SbB3N4 (P-6m2) | LDA | unit-cell volume 85.03 Å³ | number of formula units Z 1
BaNa2S2 (P-3m1, trigonal) | PET-OMAD-S+D3(BJ) (machine-learned potential) | unit cell volume (Z = 1) 126.3 Å³ | volume per atom 25.27 Å³
Mg2RuPdIn2 (P42/nnm, tetragonal) | r²SCAN | volume of the conventional unit cell (Z = 2) 247.9 Å³
BeSnCTe (I212121, orthorhombic) | r²SCAN | unit cell volume 310.8 Å³ | number of formula units Z 4